hybrid DFT (HSE06) predicts that Ti₄CuTe₈ (F4̄3m) has a density of states within about 0.4 eV of the Fermi level of 0.475 states/eV per atom.

DFT (r2SCAN) gives YPt₂Sn (P6₃/mmc) a plasma frequency of 4.77 eV, a rms Fermi velocity of 6.39 ×10⁵ m/s, a resistivity times mean free path of 14.7 ×10⁻¹⁶ Ω m², a lowest plasma frequency of 3.24 eV, a highest plasma frequency of 5.38 eV and a resistivity times mean free path along best axis of 12.1 ×10⁻¹⁶ Ω m².

vdW-DF gives SrPdO₃ (C2/m) a calculated smallest direct gap of 1.414 eV.

DFT (r2SCAN) gives VFe₂Pd₉ (P4/mmm) a log moment slope with log volume of 0.33 and a hydrostatic bulk modulus of 187 GPa.

HSE06+SOC gives mobile electrons in P (P3̄m1) a highest power factor over relaxation time (with a coefficient of at least 100 microvolt per K, 300 K) of 20 ×10¹⁰ W/(m K² s) and a highest power factor over relaxation time (with a coefficient of at least 100 microvolt per K, 600 K) of 76 ×10¹⁰ W/(m K² s).

r²SCAN with HSE06 band edges gives a N-on-Si substitution in orthorhombic Sr₂Si a transition level above valence band (+1/0) of 0.64 eV and a transition level below conduction band (+1/0) of 0.18 eV.

r²SCAN+SOC gives Ba₂HfS₄ (I4/mmm) (remark: The undoped crystal's own electrons and holes change the coefficient by 10 μV/K or more up to 10¹⁸ per cm³ at 900 K, and the second set's often at heavier doping and lower temperature too. Those values hang on the gap, and on giving electrons and holes the same relaxation time. r2SCAN usually makes a gap too narrow. HSE06 gives these bands a gap of 1.62 eV) a undoped Seebeck coefficient (600 K) of -651 μV/K and a undoped Seebeck coefficient (900 K) of -477 μV/K.

DFT (r2SCAN) predicts that PdCuSb₂ (P3̄m1) has a plasma frequency of 6.62 eV, a rms Fermi velocity of 9.40 ×10⁵ m/s, a resistivity times mean free path of 11.0 ×10⁻¹⁶ Ω m², a lowest plasma frequency of 5.97 eV, a highest plasma frequency of 6.91 eV and a resistivity times mean free path along best axis of 10.2 ×10⁻¹⁶ Ω m².